First-principles data

Formula, Space group, Method, Remark, Result
ScTa2NbRe2, Cm, r²SCAN, -, unit cell volume (12 atoms) 215.5 Å³
LaZnGa3, I-4m2, MACE-MPA-0 (machine-learned potential), -, unit cell volume (10 atoms) 202.0 Å³
Mg2V2O7, C2/m, r²SCAN, -, unit cell volume 264.9 Å³; number of formula units Z 2
MnMoS3, P2_1/m, GGA-PBEsol, not the ground state, unit cell volume (Z = 2) 168.4 Å³; volume per atom 16.84 Å³
RhIn2, P4/mmm, r2SCAN-L, -, unit cell volume 64.53 Å³; number of formula units Z 1
TaCu, P4/mmm, PET-OMAD-S (machine-learned potential), -, unit cell volume (Z = 1) 28.99 Å³
GaAl2As3, I-4m2, GFN1-xTB (tight binding), -, unit cell volume 269.1 Å³; number of formula units Z 2; volume per atom 22.43 Å³
NiHfBr6, R3, r2SCAN+U, -, "unit cell volume (hexagonal axes, 24 atoms) 727.9 Å³"
CuAu-ordered Ga2PAs, P-4m2, GGA-PBEsol, -, unit cell volume (4 atoms) 85.32 Å³
Ca2HgSn, Fm-3m, GGA-PBEsol, -, unit cell volume 429.7 Å³; number of atoms in the cell 16
CdGaAlTe4, I-4, r²SCAN, -, unit cell volume 460.3 Å³; number of formula units Z 2
Pt2AgAu, P2/m, HSE, -, unit cell volume 64.49 Å³; number of formula units Z 1; volume per atom 16.12 Å³
BaAuSeF, P4/nmm, revPBE0, -, unit cell volume (Z = 2) 182.0 Å³; volume per atom 22.75 Å³
AgCuHgSiS4, I-4, r²SCAN, -, unit cell volume (16 atoms) 330.7 Å³
Na5AuSb2, R-3m, r²SCAN, -, "unit cell volume (hexagonal axes, Z = 3) 655.2 Å³"
NaNi2F8, P-1, r2SCAN+rVV10, -, unit cell volume 126.8 Å³; number of formula units Z 1